KLa2NbO6 (R3)
functional: MACE-MPA-0 (machine-learned potential)
cell volume (hexagonal axes, Z = 3): 504.8 Å³

In3Ga4AlAs8 (Pm)
functional: DFT (LDA)
cell volume: 387.2 Å³
number of formula units Z: 1